Simulation summary

AlB4N5 in I-4m2, -1.5% biaxial strain in the (100) plane by LDA → m_h* (harmonic average over directions) 0.964 m₀
HgCdMgS3 in C222_1 by rMS-RPBEl → m_h* (harmonic average over directions) 0.442 m₀, configurational energy (Imm2 ordering taken as zero) 0.400 meV atom⁻¹
C14H18Au2Cl4N2 in C2/m by rVV10 → m_h* (harmonic average over directions) 1.259 m₀
KAlSeS in P1 by r2SCAN → m_h* (harmonic average over directions) 1.554 m₀, configurational energy (C2 ordering taken as zero) -1.803 meV atom⁻¹
ordered K0.5Na0.5MgGe2O5F in C2/m by r2SCAN+rVV10 (remark: doubtful) → m_h* (harmonic average over directions) 3.164 m₀
CdK4P2 in R-3m by PBEsol → m_h* (harmonic average over directions) 2.226 m₀, Hill shear modulus 8.75 GPa, Young's modulus E in the Hill approximation 22.53 GPa, C11 31.47 GPa, C12 10.57 GPa
O1-nickel(IV) oxide, -0.8% [1-100] uniaxial strain by r2SCAN+D3(BJ) (remark: doubtful: two programs disagree under rVV10) → m_h* (harmonic average over directions) 3.378 m₀
Zn2PbCs2S4 in C2/m by r2SCAN → m_h* (harmonic average over directions) 1.184 m₀